Simulation summary

Formula & Symmetry & Case & Method & Remark & Result \\
\hline
orthorhombic Mn3PdPt4 & Cmmm & - & r2SCAN & - & magnitude of ms(Mn) with SOC 4.04 μ_B; total spin magnetization with SOC 4.27 μB per formula unit \\
β-BaHf(PO4)2 & - & O vacancy defect (v(O)), site 2d at 1/3 2/3 0.06 & r2SCAN with HSE06 band edges & further charges may be stable; The perfect crystal gains by a distortion that a defect or a carrier set off in another calculation, so it is probably unstable at 0 K, and these numbers are for the undistorted form; From another starting structure this defect rearranged the whole cell, so a lower form exists, its energies are upper limits, and its levels may be wrong & ε(2+/+) − Ev 2.12 eV; Ec − ε(2+/+) 4.14 eV; ε(+/0) − Ev 2.76 eV; Ec − ε(+/0) 3.50 eV \\